1. CaCd2Sb2 (P-3m1): r2SCAN+rVV10 C$_{v}$(50 K) 63.5 J/(mol K), C$_{v}$(100 K) 101.0 J/(mol K), C$_{v}$(200 K) 118.0 J/(mol K), C$_{v}$(298 K) 121.5 J/(mol K), C$_{v}$(600 K) 124.0 J/(mol K), C$_{v}$(1000 K) 124.5 J/(mol K)
2. scandium selenide Sc$_{5}$Se$_{6}$ (C2/m, #12): r2SCAN, quasi-harmonic to first order, at constant pressure, with the electrons' part, if any heat capacity at constant pressure at 300 K (r2SCAN) 267 J/(mol K)
3. vaterite-type erbium orthoborate (ErBO3) (C2/c, #15): DFT (r2SCAN) C$_{v}$(50 K) 11.0 J/(mol K), C$_{v}$(100 K) 29.5 J/(mol K), C$_{v}$(200 K) 58.0 J/(mol K), C$_{v}$(298 K) 78.0 J/(mol K), C$_{v}$(600 K) 107.0 J/(mol K), C$_{v}$(1000 K) 117.5 J/(mol K)
4. SmNiGa$_{2}$ intermetallic (Cmmm, #65): DFT (r2SCAN) C$_{v}$(50 K) 34.8 J/(mol K), C$_{v}$(100 K) 68.8 J/(mol K), C$_{v}$(200 K) 89.6 J/(mol K), C$_{v}$(298 K) 94.8 J/(mol K), C$_{v}$(600 K) 98.4 J/(mol K), C$_{v}$(1000 K) 99.2 J/(mol K)